First-principles data

1. film of tetragonal CuInS₂ (110) on cubic ZnSe (110): r2SCAN+rVV10 valence band offset (CuInS₂ relative to ZnSe) 0.68 eV
2. cubic Y₂C [Fd3̄m]: r2SCAN meta-GGA mean atoms-in-molecules (AIM) basin volume for Y 21.3 Å^3, mean atoms-in-molecules (AIM) basin volume for C 22.0 Å^3